Calculated properties

[r²SCAN] SrLaCu4 in Pmmm: interband ε2 (0.5 eV) = 59, interband ε2 (0.75 eV) = 34, interband ε2 (1 eV) = 35, interband ε2 (1.25 eV) = 29, interband ε2 (1.5 eV) = 18, interband ε2 (2 eV) = 8.6
[r²SCAN] Zr2NbIn in P4/mmm: interband ε2 (3 eV) = 15, interband ε2 (5 eV) = 6.3
[r²SCAN] Pd2SnSe3 in P-3m1: interband ε2 (3 eV) = 11, interband ε2 (5 eV) = 5.2
[r²SCAN] W2AlGe3 in P4mm: interband ε2 (3 eV) = 18, interband ε2 (5 eV) = 19
[r²SCAN] Zn2Ga3Al6 in R-3m: interband ε2 (3 eV) = 6.3, interband ε2 (5 eV) = 1.2
[r²SCAN] Cu2GaAl2 in Pmmn: interband ε2 (3 eV) = 24, interband ε2 (5 eV) = 5.3
[r²SCAN] SrY2Mg3 in P4/mmm: interband ε2 (3 eV) = 9.1, interband ε2 (5 eV) = 4.4
[r²SCAN] Y2Cu5Ga3 in Ibam: interband ε2 (0.5 eV) = 136, interband ε2 (0.75 eV) = 57, interband ε2 (1 eV) = 31, interband ε2 (1.25 eV) = 21, interband ε2 (1.5 eV) = 15, interband ε2 (2 eV) = 6.9
[r²SCAN] ZnIn8Bi2 in Immm: interband ε2 (0.5 eV) = 171, interband ε2 (0.75 eV) = 116, interband ε2 (1 eV) = 87, interband ε2 (1.25 eV) = 63, interband ε2 (1.5 eV) = 44, interband ε2 (2 eV) = 22
[r²SCAN] Sr2Pd2ZnAl in Ibam: interband ε2 (3 eV) = 6.3, interband ε2 (5 eV) = 2.9
[r²SCAN] V3Mo2Rh in P4/mmm: interband ε2 (0.5 eV) = 98, interband ε2 (0.75 eV) = 98, interband ε2 (1 eV) = 96, interband ε2 (1.25 eV) = 64, interband ε2 (1.5 eV) = 51, interband ε2 (2 eV) = 31
[r²SCAN] Li4AuTl3 in P4/mmm: interband ε2 (3 eV) = 3.0, interband ε2 (5 eV) = 3.1
[r²SCAN] SrAu2Si2 in I4/mmm: interband ε2 (0.5 eV) = 14, interband ε2 (0.75 eV) = 23, interband ε2 (1 eV) = 19, interband ε2 (1.25 eV) = 12, interband ε2 (1.5 eV) = 11, interband ε2 (2 eV) = 11
[r²SCAN] Pt7Ge2Sb in I4/mmm: interband ε2 (3 eV) = 16, interband ε2 (5 eV) = 7.8
[r²SCAN] Sr2Au in Cmc2_1: interband ε2 (3 eV) = 2.5, interband ε2 (5 eV) = 3.9
[r²SCAN] AgRhSnS3 in Cmcm: interband ε2 (3 eV) = 9.4, interband ε2 (5 eV) = 7.6